Simulation summary

Formula, Space group, Case, Functional, Remark, Result
BaSn3I8, "R-3m, #166", -, HSE06 hybrid DFT, -, calculated Eg (1L) 2.87 eV
LaWN3, R3c, at 300 K, r2SCAN meta-GGA, -, lattice thermal conductivity 7.5 W/(m K); lattice thermal conductivity without isotope scattering 7.5 W/(m K); lattice thermal conductivity at a grain size of 100 nm 5.7 W/(m K); phonon thermal diffusivity Dph 3.1 mm²/s; isochoric heat capacity per unit volume 2.45 MJ/(m³ K); anharmonic phonon linewidth as a percentage of phonon frequency (weighted by heat capacity) 1.8
Sc2CoCuIn4, Amm2, -, r2SCAN meta-GGA, -, 5s-projected electron count per In site in the occupied bands 1.1; EF-referenced center of mass of the occupied In 5s partial DOS -6.11 eV; 5p-projected electron count per In site in the occupied bands 2.5; EF-referenced center of mass of the occupied In 5p partial DOS -3.11 eV
amorphous HfAl2O5, -, "Ir on Al's site, mean over sites", HSE06 hybrid DFT, this method failed its lab check; a learned potential made the glass, transition level ε(-/2-) measured from the VBM 3.83 eV; transition level ε(-/2-) measured down from the CBM 1.90 eV; transition level ε(0/2-) measured from the VBM 3.64 eV; transition level ε(0/2-) measured down from the CBM 2.09 eV
AgCu3Cl4, "I-42m, #121", -, HSE06 hybrid DFT, -, calculated VBM–CBM gap 2.20 eV
SrYIn6, "P4/mmm, #123", -, r2SCAN meta-GGA, -, strontium 4d density of states at the Fermi energy per eV per strontium atom 0.46; yttrium 4d density of states at the Fermi energy per eV per yttrium atom 0.73; indium 5s density of states at the Fermi energy per eV per indium atom 0.12; indium 5p density of states at the Fermi energy per eV per indium atom 0.33
BaZr3O4F6, "Fm-3m, #225", -, r2SCAN meta-GGA, -, root-mean-square displacement of Ba along one axis at 0 K 0.036 Å; root-mean-square displacement of Zr along one axis at 0 K 0.031 Å; root-mean-square displacement of O along one axis at 0 K 0.050 Å; root-mean-square displacement of F along one axis at 0 K 0.060 Å
AgNiCrF6, "P-31c, #163", -, r2SCAN+U, -, shear modulus μ 18.6 GPa; E 50.4 GPa; Poisson's coefficient ν 0.36; ρ 4.52 g/cc; bulk modulus 52.6 GPa; universal elastic anisotropy (AU) 0.99